## Rb2NaRhH6 [P-3m1]
DFT-r2SCAN results
unsigned quadrupole coupling constant (QCC) of H: 0.067 MHz
highest nuclear quadrupole resonance frequency of hydrogen: 0.053 MHz

## Fe3Cr12S20 [P-1]
DFT-r2SCAN results
net magnetization: 0.51 T
Fermi-level spin polarization: 100 %